Calculated properties

Calculations on orthorhombic Pt3Ag5 in Cmmm, no. 65 with DFT (PBEsol) yield a volume of the unit cell (16 atoms) of 254.4 Å³.